Cd4CsP3 in P4/mmm, no. 123
functional: r2SCAN+rVV10
stiffness coefficient c11: 87.1 GPa
stiffness coefficient c12: 20.4 GPa
stiffness coefficient c13: 18.7 GPa
stiffness coefficient c33: 48.2 GPa
stiffness coefficient c44: 14.6 GPa
stiffness coefficient c66: 21.9 GPa

Ca2AuZn3 in Cm
functional: r2SCAN
stiffness coefficient c11: 88.0 GPa
stiffness coefficient c12: 42.2 GPa
stiffness coefficient c13: 37.7 GPa
stiffness coefficient c22: 107 GPa
stiffness coefficient c23: 44.2 GPa
stiffness coefficient c33: 80.9 GPa

LiAgF4 in C2/c
functional: r2SCAN
stiffness coefficient c44: 32.4 GPa
stiffness coefficient c55: 31.4 GPa
stiffness coefficient c66: 14.0 GPa
stiffness coefficient c15: 4.9 GPa
stiffness coefficient c25: 1.9 GPa
stiffness coefficient c35: 8.1 GPa

double perovskite ReMnSr2O6
functional: r2SCAN+U
stiffness coefficient c44: 72.8 GPa
stiffness coefficient c55: 60.0 GPa
stiffness coefficient c66: 51.9 GPa
stiffness coefficient c15: -5.7 GPa

Ba3Sb4O in P21/c, no. 14
functional: r2SCAN+rVV10
stiffness coefficient c44: 14.3 GPa
stiffness coefficient c55: 17.2 GPa
stiffness coefficient c66: 14.7 GPa
stiffness coefficient c15: 1.1 GPa
stiffness coefficient c25: -0.6 GPa
stiffness coefficient c35: 1.5 GPa

In2Mg5 in Ibam, no. 72
functional: r2SCAN
stiffness coefficient c11: 74.5 GPa
stiffness coefficient c12: 29.7 GPa
stiffness coefficient c13: 34.3 GPa
stiffness coefficient c22: 68.7 GPa
stiffness coefficient c23: 32.4 GPa
stiffness coefficient c33: 67.7 GPa

Zn4Au5Ag in P4/mmm, no. 123
functional: r2SCAN
stiffness coefficient c11: 143 GPa
stiffness coefficient c12: 126 GPa
stiffness coefficient c13: 131 GPa
stiffness coefficient c33: 136 GPa
stiffness coefficient c44: 52.3 GPa
stiffness coefficient c66: 44.7 GPa

Ir3HfB4 in P63/m, no. 176
functional: r2SCAN
stiffness coefficient c11: 427 GPa
stiffness coefficient c12: 151 GPa
stiffness coefficient c13: 237 GPa
stiffness coefficient c33: 425 GPa
stiffness coefficient c44: 107 GPa

beta-TeI
functional: r2SCAN+rVV10
stiffness coefficient c44: 3.9 GPa
stiffness coefficient c55: 9.7 GPa
stiffness coefficient c66: 10.1 GPa
stiffness coefficient c15: -0.7 GPa
stiffness coefficient c25: -2.7 GPa
stiffness coefficient c35: 9.3 GPa

NpNa5O6 in C2/m, no. 12
functional: r2SCAN
stiffness coefficient c11: 113 GPa
stiffness coefficient c12: 37.8 GPa
stiffness coefficient c13: 30.0 GPa
stiffness coefficient c22: 121 GPa
stiffness coefficient c23: 27.6 GPa
stiffness coefficient c33: 119 GPa

YSbO4 in P-1, no. 2
functional: r2SCAN
stiffness coefficient c24: -14.9 GPa
stiffness coefficient c25: -2.5 GPa
stiffness coefficient c26: 1.6 GPa
stiffness coefficient c34: -14.4 GPa
stiffness coefficient c35: -1.0 GPa
stiffness coefficient c36: -4.2 GPa

La6AsP5 in C2/m, no. 12
functional: r2SCAN+rVV10
stiffness coefficient c44: 60.8 GPa
stiffness coefficient c55: 60.6 GPa
stiffness coefficient c66: 48.1 GPa
stiffness coefficient c15: -17.7 GPa
stiffness coefficient c25: 17.8 GPa
stiffness coefficient c35: 0.0 GPa

AlCoSc3 in C2/m, no. 12
functional: r2SCAN
stiffness coefficient c44: 60.3 GPa
stiffness coefficient c55: 25.2 GPa
stiffness coefficient c66: 61.0 GPa
stiffness coefficient c15: -6.6 GPa
stiffness coefficient c25: 9.0 GPa
stiffness coefficient c35: 6.0 GPa

C16H13ClN2S in P-1
functional: r2SCAN+rVV10
stiffness coefficient c24: 3.1 GPa
stiffness coefficient c25: -3.0 GPa
stiffness coefficient c26: -4.4 GPa
stiffness coefficient c34: 4.4 GPa
stiffness coefficient c35: -5.4 GPa
stiffness coefficient c36: -1.2 GPa

ZnCu2GeSe2S2 in Pmn21, no. 31
functional: r2SCAN
stiffness coefficient c44: 28.3 GPa
stiffness coefficient c55: 27.7 GPa
stiffness coefficient c66: 30.3 GPa

FeVCl6 in C2/c
functional: r2SCAN+U+rVV10
stiffness coefficient c11: 50.8 GPa
stiffness coefficient c12: 20.8 GPa
stiffness coefficient c13: 3.5 GPa
stiffness coefficient c22: 57.3 GPa
stiffness coefficient c23: 5.2 GPa
stiffness coefficient c33: 25.8 GPa

C12H22N6O10 in P-1
functional: r2SCAN+rVV10
stiffness coefficient c11: 33.8 GPa
stiffness coefficient c12: 12.6 GPa
stiffness coefficient c13: 11.2 GPa
stiffness coefficient c22: 25.3 GPa
stiffness coefficient c23: 8.1 GPa
stiffness coefficient c33: 18.0 GPa

Ni3Fe(PO4)4 in Pm
functional: r2SCAN+U
stiffness coefficient c11: 141 GPa
stiffness coefficient c12: 13.9 GPa
stiffness coefficient c13: 34.9 GPa
stiffness coefficient c22: 171 GPa
stiffness coefficient c23: 9.4 GPa
stiffness coefficient c33: 152 GPa

CaNi2P4O14 in P1, no. 1
functional: r2SCAN+U
stiffness coefficient c11: 164 GPa
stiffness coefficient c12: 40.2 GPa
stiffness coefficient c13: 44.7 GPa
stiffness coefficient c22: 162 GPa
stiffness coefficient c23: 31.8 GPa
stiffness coefficient c33: 89.7 GPa

SbPO2F6 in P-1, no. 2
functional: r2SCAN+rVV10
stiffness coefficient c24: 0.8 GPa
stiffness coefficient c25: -0.9 GPa
stiffness coefficient c26: -1.6 GPa
stiffness coefficient c34: -0.4 GPa
stiffness coefficient c35: -0.6 GPa
stiffness coefficient c36: 1.0 GPa

Ga5Ru6Nb in Cmmm, no. 65
functional: r2SCAN
stiffness coefficient c44: 120 GPa
stiffness coefficient c55: 110 GPa
stiffness coefficient c66: 92.5 GPa

RuMg2Sc3 in Cmmm, no. 65
functional: r2SCAN
stiffness coefficient c11: 110 GPa
stiffness coefficient c12: 55.5 GPa
stiffness coefficient c13: 47.3 GPa
stiffness coefficient c22: 120 GPa
stiffness coefficient c23: 52.9 GPa
stiffness coefficient c33: 75.1 GPa

La4P3S in Cmmm
functional: r2SCAN+rVV10
stiffness coefficient c11: 140 GPa
stiffness coefficient c12: 28.0 GPa
stiffness coefficient c13: 72.4 GPa
stiffness coefficient c22: 188 GPa
stiffness coefficient c23: 28.4 GPa
stiffness coefficient c33: 142 GPa

lacunar spinel V4GaS8 in F-43m, no. 216
functional: r2SCAN
stiffness coefficient c11: 137 GPa
stiffness coefficient c12: 53.3 GPa
stiffness coefficient c44: 57.4 GPa